First-principles data

| Formula | Space group | Method | Remark | Result |
|---|---|---|---|---|
| GeMgNi₂ | No. 225 | r²SCAN | - | net magnetic moment 0.00 μB/formula unit |
| AlO₅W | No. 2 | HSE06+D3 | - | total spin moment 0.00 μB/formula unit |
| AuCo₉Sn₂ | No. 164 | HSE12s | another spin order may be lower | total magnetic moment 16.95 μB per formula unit |
| Ba₃In₂O₁₁Zn₅ | No. 216 | r²SCAN | - | magnetic moment 0.00 μB/formula unit |
| TaFeAs | P-62m | r²SCAN | doubtful: it relaxed to a cell whose proportions differ from the given one's by over 8%; another spin order may be lower | magnetic moment 2.34 μB per formula unit |
| GaOY₃ | No. 62 | r²SCAN | - | net moment 1.27 μB/formula unit |
| CaAuBi | F-43m | r²SCAN | - | net moment per formula unit 0.00 μB |
| beta-ClCu | - | r²SCAN+rVV10 | - | net moment per formula unit 0.00 μB |
| Sr2ScP2 | Ibam | r²SCAN+rVV10 | - | M_tot 0.00 μB per formula unit |
| CrMoO₈Sm₂ | No. 119 | HSE | another spin order may be lower | net magnetic moment 12.0 μB/formula unit |
| CN₅Ta₄Ti₂ | No. 156 | LAK | another spin order may be lower | magnetic moment 1.96 μB/formula unit |
| As₆Ca₃Fe₈Ge₂ | No. 38 | r²SCAN | - | net magnetic moment 0.00 μB per formula unit |